| compound | symmetry | method | high-frequency dielectric constant | index of refraction | birefringence | sub-bandgap reflectance | clamped-ion polarisability [Å³ per formula unit] |
|---|---|---|---|---|---|---|---|
| W<sub>2</sub>InCuO<sub>8</sub> | C2/c, monoclinic | HSE06 | 5.71 | 2.39 | 0.275 | 0.168 | 20.2 |